DFT results

Compound, Symmetry, Method, Result
tetragonal aluminum nitride, P42/mnm, PET-MAD-S 1.6 (machine-learned potential), volume of the conventional unit cell 86.60 Å³; number of atoms in the cell 8
BaLa2Nb2O9, I4/mmm, r²SCAN, volume of the conventional unit cell (Z = 2) 397.5 Å³